Simulation summary

Calculations on cubic CrIrAl2 in Fm-3m with r2SCAN yield an electronic density of states N(E_F) with SO coupling of 0.32 per eV per atom and a spin-orbit-corrected cohesive energy E_coh of 4.95 eV atom⁻¹.